DFT results

compound & symmetry & functional & result \\
\hline
Ag2MnSiS4 & I-42m & SevenNet-0 (machine-learned potential) & volume of the unit cell 346.9 Å³; number of formula units Z 2 \\
CaInAlGe2 & P3m1 & r²SCAN & cell volume V 116.9 Å³; number of formula units Z 1; volume per atom 23.37 Å³ \\
K2Hg7 & P-3m1 & r²SCAN & unit cell volume 264.8 Å³; number of formula units Z 1 \\
strontium cerate & P3m1 & GGA-PBE & volume of the unit cell (5 atoms) 78.37 Å³ \\
TaNbN2 & P31m & GGA-PBE & unit cell volume 138.6 Å³; number of atoms in the cell 12; volume per atom 11.55 Å³ \\
BaAu2SnS4 & C222_1 & r2SCAN+rVV10 & cell volume V (Z = 4) 807.7 Å³; volume per atom 25.24 Å³ \\
Ti4CN3 & Pm-3m & r²SCAN & volume of the conventional unit cell (8 atoms) 76.96 Å³ \\
ZrVW & Imma & GGA-PBE & volume of the unit cell 211.2 Å³; number of formula units Z 4 \\
Cd4ZnBe3S8 & C2 & r2SCAN+rVV10 & unit-cell volume (32 atoms) 627.5 Å³; volume per atom 19.61 Å³ \\
HfAuNi4 & F-43m & GGA-PBEsol & volume of the unit cell 303.2 Å³; number of formula units Z 4 \\
BaPt4Zn & F-43m & LDA & volume of the unit cell (24 atoms) 437.5 Å³ \\
Al4InGaN2 & P-6m2 & MS0 & volume of the unit cell 106.9 Å³; number of formula units Z 1; volume per atom 13.37 Å³ \\
Mg6AlGa & P4/mmm & GGA-PBEsol & unit cell volume 163.0 Å³; number of formula units Z 1; volume per atom 20.37 Å³ \\
ScGe2SbTe5 & P3m1 & LDA & unit-cell volume (Z = 1) 248.0 Å³ \\
CsNaVO3 & Cmcm & PBE+U & unit cell volume (24 atoms) 393.6 Å³ \\
Mg10N4SeS3 & P1 & GGA-PBEsol & volume of the unit cell 271.4 Å³; number of atoms in the cell 18 \\
InSbS4 & P2/m & rev-vdW-DF2 & cell volume V 137.3 Å³; number of atoms in the cell 6 \\
Ge2SnTiO6 & P4/mmm & SevenNet-l3i5 (machine-learned potential) & volume of the unit cell 123.8 Å³; number of formula units Z 1 \\
SeS3 & P1 & r2SCAN+D3(BJ) & volume of the unit cell 104.5 Å³; number of formula units Z 1 \\
Sr2YPaO6 & Fm-3m & r²SCAN & volume of the conventional unit cell 660.4 Å³; number of atoms in the cell 40; volume per atom 16.51 Å³ \\
Mg3SnSe4 & P4/mmm & vdW-DF & unit cell volume 195.7 Å³; number of formula units Z 1 \\
VHfTaO6 & P4_2nm & PET-OMat-S (machine-learned potential) & unit cell volume 214.8 Å³; number of atoms in the cell 18 \\
Mg2Zn3O5 & Imm2 & rev-vdW-DF2 & cell volume V 241.4 Å³; number of formula units Z 2 \\
Ga3AlN2As2 & Pm & r²SCAN & conventional cell volume 129.9 Å³; number of formula units Z 1 \\
In2Ga2Se3Te & P3m1 & MACE-MPA-0+D3(BJ) (machine-learned potential) & unit cell volume (8 atoms) 222.8 Å³; volume per atom 27.84 Å³ \\
In4P2AsSb & P3m1 & mBEEF & unit cell volume 229.5 Å³; number of formula units Z 1 \\
BaBiSb & P3m1 & r2SCAN+rVV10 & unit-cell volume (Z = 1) 113.0 Å³ \\
SnGeO2 & Cmc2_1 & rev-vdW-DF2 & volume of the unit cell (16 atoms) 264.2 Å³; volume per atom 16.51 Å³ \\
Al4Se3S & P3m1 & LDA & unit cell volume 185.4 Å³; number of atoms in the cell 8 \\
Ti3Te4 & R-3m & r2SCAN+rVV10 & volume of the conventional unit cell (hexagonal axes) 529.8 Å³; number of formula units Z 3; volume per atom 25.23 Å³ \\
HfRu2Ga & Immm & MACE-MPA-0 (machine-learned potential) & unit cell volume 123.0 Å³; number of atoms in the cell 8 \\
YNi2B2 & C2/c & MACE-MPA-0 (machine-learned potential) & cell volume V (20 atoms) 242.2 Å³ \\